Simulation summary

We ran G0W0 from r2SCAN, before the exciton on tetragonal Br4KTl in I4_1/a, #88 and found that its computed QP gap Eg (G₀W₀, no e–h interaction) is 3.82 eV.

When orthorhombic BaO4Tm2 in Pnma, #62 is calculated with G0W0 from r2SCAN, before the exciton (remark: 4f levels left out), the computed QP gap Eg (G₀W₀, no e–h interaction) is 5.53 eV.